Simulation summary

## HfZrO4 (Pc), La on Zr's site next to Si on Hf's site, an ordered alloy
HSE06 results
remark: the host may rearrange around La_Zr–Si_Hf(+2); the host may rearrange around La_Zr(+1)
complex binding energy (positive if bound) for La_Zr⁺ + Si_Hf⁺ ⇌ (La_Zr–Si_Hf)²⁺: 0.78 eV

## rutile SnO2 (P42/mnm), F on O's site next to Zn on Sn's site
HSE06 results
complex binding energy (positive if bound) for Fermi energy at mid-gap: 1.46 eV
complex binding energy (positive if bound) for Fermi energy at the conduction band edge: 1.46 eV
complex binding energy (positive if bound) for neutral defects: 3.06 eV

## rutile (TiO2), oxygen divacancy
HSE06 results
remark: sensitive to the host's soft mode
complex binding energy (positive if bound) for Va_O⁰ + Va_O⁰ ⇌ (Va_O–Va_O)⁰: -0.08 eV

## alpha-quartz SiO2 (P3221, #154), substitutional Ge on the Si site neighboring substitutional As on the Si site
HSE06 results
complex binding energy (positive if bound) for Fermi energy at the valence band edge: 0.08 eV
complex binding energy (positive if bound) for Fermi energy at mid-gap: 0.08 eV
complex binding energy (positive if bound) for neutral defects: 0.09 eV

## monoclinic HfO2 (P21/c, #14), substitutional Ti on the Hf site neighboring substitutional C on the O site
PBE0 results
remark: some electrons of C_O–Ti_Hf(-3) may be the host's own
complex binding energy (positive if bound) for C_O²⁻ + Ti_Hf⁻ ⇌ (C_O–Ti_Hf)³⁻: -0.58 eV

## zinc-blende SiGe, interstitial O neighboring interstitial H, compositionally ordered alloy
HSE06 results
complex binding energy (positive if bound) for H_i⁺ + O_i⁰ ⇌ (H_i–O_i)⁺: 0.59 eV
complex binding energy (positive if bound) for H_i⁻ + O_i⁰ ⇌ (H_i–O_i)⁻: 0.23 eV

## ZnGaInO4 (P2/m, #10), vacant Ga site neighboring substitutional Mg on the Zn site, compositionally ordered alloy
r2SCAN results
remark: the host may rearrange around Mg_Zn–v_Ga(0); the host may rearrange around v_Ga(0); v_Ga can rearrange into a lower defect
complex binding energy (positive if bound) for Mg_Zn⁰ + Va_Ga⁰ ⇌ (Mg_Zn–Va_Ga)⁰: 0.07 eV

## β-Ga2O3 (C2/m, #12), O self-interstitial neighboring substitutional F on the O site
HSE06 results
remark: the host may rearrange around F_O–O_i(+2)
complex binding energy (positive if bound) for Fermi level at the host's own trapped hole's level: -0.18 eV

## zinc-blende GaAs (F-43m), Ga on As's site next to Zn on Ga's site
HSE06 results
complex binding energy (positive if bound) for Ga_As⁺ + Zn_Ga⁻ + h⁺ ⇌ (Ga_As–Zn_Ga)⁺: 0.82 eV
complex binding energy (positive if bound) for Ga_As⁺ + Zn_Ga⁻ ⇌ (Ga_As–Zn_Ga)⁰: 0.74 eV
complex binding energy (positive if bound) for Ga_As⁰ + Zn_Ga⁻ ⇌ (Ga_As–Zn_Ga)⁻: 0.62 eV
complex binding energy (positive if bound) for Ga_As⁻ + Zn_Ga⁻ ⇌ (Ga_As–Zn_Ga)²⁻: -0.22 eV

## m-ZrO2, substitutional Ga on the Zr site neighboring substitutional Cl on the O site
HSE06 results
remark: the host may rearrange around Cl_O–Ga_Zr(+4); the host may rearrange around Cl_O(+3); the host may rearrange around Ga_Zr(+2)
complex binding energy (positive if bound) for Fermi level at the host's own trapped hole's level: 2.12 eV

## 4H-SiC (P63mc), Sc on Si's site next to interstitial H
r2SCAN results
complex binding energy (positive if bound) for Sc_Si⁻ + H_i⁺ ⇌ (Sc_Si–H_i)⁰: 1.79 eV
complex binding energy (positive if bound) for Sc_Si⁻ + H_i⁻ ⇌ (Sc_Si–H_i)²⁻: 0.14 eV

## cubic Sc2O3 (Ia-3, #206), substitutional N on the O site neighboring substitutional Mg on the Sc site
r2SCAN results
complex binding energy (positive if bound) for Mg_Sc⁻ + N_O⁴⁺ ⇌ (Mg_Sc–N_O)³⁺: 1.55 eV
complex binding energy (positive if bound) for Mg_Sc⁻ + N_O³⁺ ⇌ (Mg_Sc–N_O)²⁺: 1.74 eV
complex binding energy (positive if bound) for Mg_Sc⁻ + N_O²⁺ ⇌ (Mg_Sc–N_O)⁺: 0.79 eV
complex binding energy (positive if bound) for Mg_Sc⁻ + N_O⁺ ⇌ (Mg_Sc–N_O)⁰: 0.46 eV
complex binding energy (positive if bound) for Mg_Sc⁻ + N_O⁰ ⇌ (Mg_Sc–N_O)⁻: 0.05 eV
complex binding energy (positive if bound) for Mg_Sc⁻ + N_O⁻ ⇌ (Mg_Sc–N_O)²⁻: -0.56 eV

## wurtzite AlN (P63mc), C on N's site next to a vacancy of Al
r2SCAN results
remark: C_N–v_Al(+5) can rearrange into a lower defect; C_N–v_Al(+5) may not be converged; C_N–v_Al can rearrange into a lower defect; C_N(+4) may not be converged; v_Al can rearrange into a lower defect
complex binding energy (positive if bound) for C_N⁴⁺ + Va_Al⁺ ⇌ (C_N–Va_Al)⁵⁺: 6.35 eV

## wurtzite ZnO (P63mc, #186), vacant Zn site neighboring substitutional In on the Zn site
HSE06 results
complex binding energy (positive if bound) for In_Zn⁺ + Va_Zn⁰ ⇌ (In_Zn–Va_Zn)⁺: 0.48 eV
complex binding energy (positive if bound) for In_Zn⁺ + Va_Zn⁻ ⇌ (In_Zn–Va_Zn)⁰: 0.80 eV
complex binding energy (positive if bound) for In_Zn⁺ + Va_Zn²⁻ ⇌ (In_Zn–Va_Zn)⁻: 1.09 eV

## wurtzite GaN (P63mc, #186), substitutional C on the Ga site neighboring substitutional As on the N site
HSE06 results
remark: As_N–C_Ga(+5) may not be converged; As_N–C_Ga can rearrange into a lower defect
complex binding energy (positive if bound) for Fermi energy at the valence band edge: 2.16 eV

## cubic diamond (C), P on a lattice site neighboring B on a lattice site
HSE06 results
complex binding energy (positive if bound) for Fermi energy at the valence band edge: 0.90 eV
complex binding energy (positive if bound) for Fermi energy at mid-gap: 0.90 eV
complex binding energy (positive if bound) for Fermi energy at the conduction band edge: 0.42 eV
complex binding energy (positive if bound) for neutral defects: 5.72 eV

## diamond cubic Si (Fd-3m), Al on Si's site next to Sn on Si's site
HSE06 results
complex binding energy (positive if bound) for Al_Si⁻ + Sn_Si⁰ ⇌ (Al_Si–Sn_Si)⁻: -0.07 eV

## α-Al2O3 (R-3c), C on O's site next to Ga on Al's site
HSE06 results
complex binding energy (positive if bound) for C_O⁰ + Ga_Al⁰ ⇌ (C_O–Ga_Al)⁰: 0.30 eV

## hexagonal La2O3 (P-3m1, #164), substitutional Y on the La site neighboring substitutional Sr on the La site
HSE06 results
remark: the host may rearrange around Sr_La–Y_La(+1)
complex binding energy (positive if bound) for Sr_La⁰ + Y_La⁺ ⇌ (Sr_La–Y_La)⁺: 0.22 eV

## h-BN (P63/mmc, #194), vacant N site neighboring a B antisite on the N site
HSE06 results
remark: B_N–v_N(-2) has rearranged away from the named sites
complex binding energy (positive if bound) for Fermi energy at the conduction band edge: 0.07 eV

## zinc-blende AlAs (F-43m), O on As's site next to a vacancy of As
HSE06 results
remark: the host may rearrange around O_As–v_As(0); O_As–v_As can rearrange into a lower defect
complex binding energy (positive if bound) for O_As⁺ + Va_As⁻ ⇌ (O_As–Va_As)⁰: 1.31 eV